{"formula": "Cs4Ag2PAs", "sg": "Amm2, No. 38", "xc": "PET-MAD-S 1.6 (machine-learned potential)", "cell volume [Å³]": 574.5, "number of formula units Z": 2}
{"formula": "Ca3CuAg2", "sg": "P4/mmm, No. 123", "xc": "DFT (r2SCAN)", "cell volume (Z = 1) [Å³]": 143.9}
{"formula": "AgCuZnAl", "sg": "F-43m, No. 216", "xc": "mBEEF", "cell volume (Z = 4) [Å³]": 227.5}
{"formula": "NdVO4", "sg": "I41/amd", "xc": "vdW-DF3-opt2", "cell volume [Å³]": 348.0, "number of atoms in the cell": 24}
{"formula": "Ag10InSn", "sg": "C2/m, No. 12", "xc": "HISS", "cell volume (24 atoms) [Å³]": 442.6, "volume per atom [Å³]": 18.44}
{"formula": "Hf3Zr3GaBi2", "sg": "P-62m, No. 189", "xc": "SCAN", "cell volume [Å³]": 197.1, "number of formula units Z": 1}
{"formula": "Ir6Ge2Si", "sg": "P-6, No. 174", "xc": "DFT-PBEsol", "cell volume (Z = 1) [Å³]": 129.9}
{"formula": "ZnHfO3", "sg": "R3c, No. 161", "xc": "DFT-PBE", "cell volume (hexagonal axes) [Å³]": 355.7, "number of formula units Z": 6}
{"formula": "K2PtTe2", "sg": "Immm", "xc": "AM05", "cell volume (Z = 2) [Å³]": 326.6}
{"formula": "Co21B6Sb2", "sg": "Fm-3m, No. 225", "xc": "DFT (r2SCAN)", "cell volume [Å³]": 1158, "number of formula units Z": 4}
{"formula": "Pb2MgZnTe4", "sg": "Pmmm, No. 47", "xc": "DFT-PBEsol", "cell volume [Å³]": 234.5, "number of formula units Z": 1}
{"formula": "BiSb7Te12", "sg": "R3m, No. 160", "xc": "PBE+D3(BJ)", "cell volume (hexagonal axes, 60 atoms) [Å³]": 1888}
{"formula": "AgSi3As5", "sg": "C2/m", "xc": "r2SCAN+rVV10", "cell volume [Å³]": 1657, "number of atoms in the cell": 72}
{"formula": "ThBi2Te", "sg": "Cmcm", "xc": "vdW-DF-cx", "cell volume [Å³]": 509.8, "number of atoms in the cell": 16}
{"formula": "K2Te", "sg": "P4/nmm, No. 129", "xc": "DFT (LDA)", "cell volume (6 atoms) [Å³]": 224.0, "volume per atom [Å³]": 37.34}
{"formula": "TiMoSi2", "sg": "P-6m2", "xc": "PET-OMAD-S (machine-learned potential)", "cell volume [Å³]": 58.37, "number of atoms in the cell": 4}